DFT results

## V2TaGe6 (#21)
MACE-MPA-0 (machine-learned potential) results
volume of the conventional unit cell (18 atoms): 275.2 Å³

## Cs2KNbSn5 (#63)
r2SCAN results
cell volume: 1449 Å³
number of formula units Z: 4
volume per atom: 40.25 Å³

## Mn3Ni (P4/mmm)
r2SCAN results
cell volume (Z = 1): 54.04 Å³

## Na4AuCl3 (Pm-3m)
PBEsol results
unit cell volume (Z = 1): 187.2 Å³
volume per atom: 23.41 Å³